Simulation summary

crystal  space group  system  theory  result
K₂ZrI₆O₁₈  R-3  -  r²SCAN  largest phonon frequency in the Brillouin zone 858 cm-1; mean vibrational frequency 329 cm-1; Debye temperature from the first moment of the phonon density of states 631 K; widest phononic band gap 183 cm-1; phonon zero-point energy E_ZP 61.2 meV/atom; specific heat at constant volume at 298 K 0.433 kJ/(kg K)
SrCaGa4O8  Imm2  -  r²SCAN  4s-projected electron count per Ga site in the occupied bands 0.5; VBM-referenced center of mass of the occupied Ga 4s partial DOS -4.98 eV; 4p-projected electron count per Ga site in the occupied bands 0.8; VBM-referenced center of mass of the occupied Ga 4p partial DOS -2.90 eV; 2p-projected electron count per O site in the occupied bands 5.1; VBM-referenced center of mass of the occupied O 2p partial DOS -1.64 eV
In2MoWN6  R3  -  PET-OMat-S (machine-learned potential)  formation enthalpy -0.02 eV/atom
Zr2SSeTe2  P3m1  -0.5% uniaxial strain along [11-20]  rVV10  lowest q = 0 optical phonon frequency ν_opt (minus sign if imaginary) 23.84 cm-1